DFT results

trigonal SiO2(10-11)/CsF(110), coincidence cell 2 / r2SCAN+rVV10 / shortest distance across 1.59 Å
PtPdCd in C2/m, on the lattice of PtPdIn / PET-OMat-S (machine-learned potential) / lowest optical phonon at the zone centre (negative if imaginary) 77.16 cm⁻¹
PdAu2Zn in P4/mmm / r2SCAN meta-GGA / interband ε2 (0.5 eV) 90 / interband ε2 (0.75 eV) 37 / interband ε2 (1 eV) 36 / interband ε2 (1.25 eV) 33 / interband ε2 (1.5 eV) 30 / interband ε2 (2 eV) 21
CdZnSe2 in I-42d, at 300 K / r2SCAN+rVV10 / lattice thermal conductivity 5.6 W/(m K) / isotopically pure lattice thermal conductivity 5.7 W/(m K) / lattice thermal conductivity in 100 nm grains 2.6 W/(m K) / lattice thermal diffusivity 3.6 mm²/s / isochoric heat capacity 1.57 MJ/(m³ K) / heat capacity weighted anharmonic linewidth percent of frequency 1.9
Ta3Rh2Pt3 in Immm / r2SCAN meta-GGA / reflectance (450 nm) 55 % / reflectance (550 nm) 58 % / reflectance (633 nm) 58 % / reflectance (650 nm) 57 %
ScHf2Pd9 in P4/mmm / r2SCAN meta-GGA / calculated band gap 0.00 eV
Y3RuI3 in P21/m / r2SCAN+rVV10 / states at the Fermi level per eV per atom of its element (Y 4d) 0.43 / states at the Fermi level per eV per atom of its element (Ru 4d) 0.11 / states at the Fermi level per eV per atom of its element (I 5p) 0.033
Ba2Mg9In3 in C2/c / r2SCAN meta-GGA / electrons per atom (filled shells, Ba 5p) 6.0 / band centre from the Fermi level (filled shells, Ba 5p) -13.88 eV / electrons per atom (filled shells, In 5s) 1.6 / band centre from the Fermi level (filled shells, In 5s) -5.67 eV / electrons per atom (filled shells, In 5p) 3.9 / band centre from the Fermi level (filled shells, In 5p) -1.90 eV
NbS2 (niobium disulphide) in R-3m / mBEEF / density of states within about 0.4 eV of the Fermi level 0.511 states/eV per atom
Mg2Cd2STe3 in Cm, at 1.5 GPa / HSEsol / calculated smallest direct gap 2.135 eV
B-tantalum(V) oxide in C2/c, Pt_Ta / HSE06 hybrid DFT (remark: further charges may be stable) / emission width at 300 K (electron capture at charge 0) 0.72 eV
La2MgCo4 in Cmmm, double counting: fixed, kelvin: 600 / PBEsol+DMFT at 600 K with a fixed double counting / magnetic ions' share of the states at the poorer edge of the gap by DMFT, taken as 0 if there is no gap or a wide band sets it 0.00 %
AgBiSeS in P63mc / r2SCAN+rVV10 and r2SCAN / strongest infrared line 88 cm-1 / strongest infrared line's intensity 1285 km/mol / total infrared intensity 2132 km/mol / highest polar longitudinal frequency 301 cm-1
interfacial Si occupying Al or Ga lattice sites in the AlN/GaN(0001) heterostructure, 0.71×10¹⁴ per cm² / r2SCAN meta-GGA / segregation energy (from the interior of GaN) 0.31 eV / segregation energy (from the interior of AlN) -0.23 eV
NaCu7Zn16Al8S32 in I-42m / B3LYP / calculated band gap 3.12 eV
SrCu4As2 in R-3m / PET-OMat-S (machine-learned potential) / formation energy -0.34 eV/atom